## AgMg₂La₃ [P4/mmm, No. 123]
r2SCAN results
reflection dip wavelength λ_dip: 550 nm
dip reflectivity R_dip: 53 %

## Zn₃Pt₂IrY₃ [P6̄2m, No. 189]
r2SCAN results
reflection dip wavelength λ_dip: 490 nm
dip reflectivity R_dip: 41 %

## AuTa2S6 [C2/m]
r²SCAN+rVV10 results
reflection dip wavelength λ_dip: 700 nm
dip reflectivity R_dip: 25 %

## La2Ag3ZnAl4 [P-4m2]
r2SCAN results
reflection dip wavelength λ_dip: 700 nm
dip reflectivity R_dip: 47 %

## YbB₆ [Pm3̄m, No. 221]
r2SCAN results
reflection dip wavelength λ_dip: 740 nm
dip reflectivity R_dip: 20 %

## Y8ZnTe4Se3 [R-3m]
r²SCAN+rVV10 results
reflection dip wavelength λ_dip: 470 nm
dip reflectivity R_dip: 23 %

## InNiCoMn [F4̄3m, No. 216]
r2SCAN results
reflection dip wavelength λ_dip: 500 nm
dip reflectivity R_dip: 38 %

## SnNi₂Ca₆ [Immm, No. 71]
r2SCAN results
reflection dip wavelength λ_dip: 540 nm
dip reflectivity R_dip: 48 %

## Pt₃BiO₈ [P6₃mc, No. 186]
r2SCAN results
reflection dip wavelength λ_dip: 670 nm
dip reflectivity R_dip: 16 %

## Ga₅Ca₆ [Immm, No. 71]
r2SCAN results
reflection dip wavelength λ_dip: 530 nm
dip reflectivity R_dip: 47 %

## SnZnCa₂ [Amm2, No. 38]
r2SCAN results
reflection dip wavelength λ_dip: 540 nm
dip reflectivity R_dip: 37 %

## AlZn₂LaSi [Imm2, No. 44]
r2SCAN results
reflection dip wavelength λ_dip: 560 nm
dip reflectivity R_dip: 52 %

## YGaAl2 [Cmcm]
r2SCAN results
reflection dip wavelength λ_dip: 740 nm
dip reflectivity R_dip: 52 %

## Sn₂Pd₂La [I4/mmm, No. 139]
r2SCAN results
reflection dip wavelength λ_dip: 470 nm
dip reflectivity R_dip: 30 %

## IrZrSc₂ [Cmcm, No. 63]
r2SCAN results
reflection dip wavelength λ_dip: 390 nm
dip reflectivity R_dip: 40 %

## PdRhMg₄Si₂ [P6̄m2, No. 187]
r2SCAN results
reflection dip wavelength λ_dip: 740 nm
dip reflectivity R_dip: 47 %

## RuNiHfSc [F4̄3m, No. 216]
r2SCAN results
reflection dip wavelength λ_dip: 470 nm
dip reflectivity R_dip: 40 %

## Zn₃Ag [P6₃/mmc, No. 194]
r2SCAN results
reflection dip wavelength λ_dip: 720 nm
dip reflectivity R_dip: 49 %

## SnGaRu₂ [P4/mmm, No. 123]
r2SCAN results
reflection dip wavelength λ_dip: 410 nm
dip reflectivity R_dip: 38 %

## SnAuAgSe₄ [Imma, No. 74]
r²SCAN+rVV10 results
reflection dip wavelength λ_dip: 410 nm
dip reflectivity R_dip: 25 %

## Zr₄AlC₂Bi [P6̄m2, No. 187]
r2SCAN results
reflection dip wavelength λ_dip: 470 nm
dip reflectivity R_dip: 39 %

## AuBaAs₂ [Cmcm, No. 63]
r²SCAN+rVV10 results
reflection dip wavelength λ_dip: 430 nm
dip reflectivity R_dip: 35 %

## InPd₃Sr₂Sb₄ [P4̄m2, No. 115]
r²SCAN+rVV10 results
reflection dip wavelength λ_dip: 520 nm
dip reflectivity R_dip: 39 %

## Pd₄CaSr₂As₃ [P4̄m2, No. 115]
r2SCAN results
reflection dip wavelength λ_dip: 530 nm
dip reflectivity R_dip: 36 %